First-principles data

Crystal	Symmetry	Case	Functional	Remark	Result
awaruite (FeNi3)	-	(111) surface, terminated by FeNi3 over FeNi3	r²SCAN	-	average surface stress (f_xx + f_yy)/2 (positive in tension) 2.2 N/m
C17H15BrN2O2	P-1	-	r2SCAN+rVV10	-	computed minimum direct energy gap 2.98 eV
Au6Pd12Sb	R-3, rhombohedral	-	r²SCAN	-	Pd 4d orbital occupancy per atom 9.4; occupied Pd 4d band centre relative to E_F -2.27 eV; Au 5d orbital occupancy per atom 9.7; occupied Au 5d band centre relative to E_F -4.03 eV; Sb 5s orbital occupancy per atom 1.5; occupied Sb 5s band centre relative to E_F -10.40 eV
Ni3Rh3S8	R-3m, rhombohedral	dilute V impurity	r²SCAN	it replaces Ni; with a chemical potential of -0.58 eV for the replaced atom	solution energy E_sol (elemental solute reference) -2.54 eV
Bi3Pd13	Amm2, orthorhombic	-	r²SCAN	-	N(E_F) including spin-orbit coupling 0.44 per eV per atom
Bi6LiNaPbSn	R3m, rhombohedral	-	r2SCAN+rVV10	-	net spin moment 0.00 Bohr magnetons per atom
Ag2AlSr	P6_3/mmc, hexagonal	-	r²SCAN	-	absorptive part of the interband relative permittivity at 0.5 eV 15; absorptive part of the interband relative permittivity at 0.75 eV 8.8; absorptive part of the interband relative permittivity at 1 eV 15; absorptive part of the interband relative permittivity at 1.25 eV 13; absorptive part of the interband relative permittivity at 1.5 eV 6.3; absorptive part of the interband relative permittivity at 2 eV 7.5
KScIn2Br6	R3	-	GGA-PBEsol	-	ΔE_f -1.41 eV per atom
Rb2LiDyBr6	Fm-3m	electrons	HSE06	-	thermopower at 600 K for a doping level of 1e+18 cm⁻³ -748 μV/K; thermopower at 600 K for a doping level of 1e+19 cm⁻³ -550 μV/K; thermopower at 600 K for a doping level of 1e+20 cm⁻³ -353 μV/K; thermopower at 600 K for a doping level of 1e+21 cm⁻³ -169 μV/K
amorphous (HfO2)0.58(ZrO2)0.42	-	-	r2SCAN+rVV10	a learned potential made the glass; this method failed its lab check; its conductivities tend to be low	600 K thermal conductivity by the Allen-Feldman (AF) method 1.06 W/mK
K4Pa3UO12	Im-3m	-	r²SCAN	-	atomic volume 16.4 Å3/atom
LaPd6Zn	P4/mmm, tetragonal	-	r²SCAN	-	intraband plasma frequency 3.35 eV; root-mean-square Fermi velocity 3.21 ×10⁵ m/s; ρ_0 × λ 16.0 ×10⁻¹⁶ Ω m²; smallest principal plasma frequency 3.33 eV; largest intraband plasma frequency 3.39 eV; best-axis ρλ 14.7 ×10⁻¹⁶ Ω m²
LaYSc2Au4Si4	C2/m	-	PET-OMAD-S (machine-learned potential)	-	ΔE_f -0.85 eV per atom
hausmannite (manganomanganic oxide)	-	T = 300 K	r2SCAN+U	-	50% quantile of the κ_L-weighted phonon frequency distribution 81 cm^-1; 90% quantile of the κ_L-weighted phonon frequency distribution 253 cm^-1
Ba2MoO6Sm	P-1, triclinic	-	r2SCAN+U	-	ρ 6.67 g/cm^3
Cu3F12KRb4	I4/mmm, tetragonal	-	r²SCAN	-	K NQCC (absolute value) 2.02 MHz; highest-frequency K NQR line 1.01 MHz
lithium cobalt fluorosulfate	P-1, triclinic	T = 300 K	r2SCAN+U	-	50% quantile of the κ_L-weighted phonon frequency distribution 59 cm^-1; 90% quantile of the κ_L-weighted phonon frequency distribution 180 cm^-1
Ga2SiTe	P-4m2	carriers: electrons	a model fitted to full electron-phonon transport (PBEsol, on bands fitted to HSE06's, with spin-orbit coupling)	-	maximum n-type power factor (direction-averaged, from a model fitted to full matrix elements) 13 μW/(cm K²)
AuInMg2	Cmmm, orthorhombic	-	LDA	-	average DOS within approximately ±0.2 eV of the Fermi level 0.287 states/eV per atom; Fermi-surface average of v_F 10.63 10⁵ m/s
Co3Pt4Rh	Pmma, orthorhombic	-	r²SCAN	-	resistivity × MFP, worst axis 15.8 ×10⁻¹⁶ Ω m²; transport spin polarization P_t 33 %
GaMgRhTi	F-43m, cubic	-	r²SCAN	-	min. optical phonon freq. at Γ (imag. as negative) 166.6 cm^-1; orientation-averaged phonon thermal conductivity at room temperature 9.770 W/mK; lattice thermal conductivity (κ_xx + κ_yy + κ_zz)/3 at room temperature with one isotope per element 9.883 W/mK
F6KRh(11-20) surface	R-3m, rhombohedral	3.8 Å thick film	BLYP	-	average DOS within approximately ±0.2 eV of the Fermi level 0.900 states/eV per atom; spin polarisation of the electronic states near the Fermi level -99.99 %; maximum site-projected spin moment 1.128 μ_B
CaCuO4Rh(110) surface	Imma, orthorhombic	terminated by 2 O over CuRh	r²SCAN	-	electron work function 5.80 eV
Ag3PO4	Pmn21	-	r²SCAN	-	specific heat at constant volume at 298 K 0.366 J/g·K
amorphous (In2O3)0.639(SnO2)0.361	-	-	r2SCAN+rVV10	a learned potential made the glass	electronic dielectric constant ε_el 4.44; static dielectric constant κ 16.0
CuIrScSn	F-43m, cubic	-	r²SCAN	-	ΔE_f -0.54 eV per atom
ditin(II) oxide sulfate	P-42_1c, tetragonal	interstitial lithium atom, in the growth regime where the defect forms most readily	r2SCAN with HSE06 band edges	-	defect formation energy E^f for a mid-gap Fermi level 1.53 eV
Gd5O12Ru2	C2/m, monoclinic	Ru(3d) photoemission peak, reference: ruthenium, in space group 194	r²SCAN	-	initial-state contribution to the core-level shift 0.92 eV
Pt2SrZn5	Immm, orthorhombic	-	r²SCAN	-	intraband plasma frequency 5.26 eV; root-mean-square Fermi velocity 6.81 ×10⁵ m/s; ρ_0 × λ 13.0 ×10⁻¹⁶ Ω m²; smallest principal plasma frequency 5.01 eV; largest intraband plasma frequency 5.60 eV; best-axis ρλ 11.5 ×10⁻¹⁶ Ω m²
Cu2B2Se3S	C2	-	r²SCAN	-	occupied S 3p band centre relative to the VBM -5.35 eV
MnNi6Sn	P4/mmm, tetragonal	periodic 1/1 multilayer	LDA	-	computed band gap 0.00 eV
Al2CPrRe2	P4/mmm, tetragonal	gap: HSE06, wavelength: 300, period: 100, width: 30, height: 150	r2SCAN, with independent particles	-	film RI at 300 nm 2.22; film k at 300 nm 2.14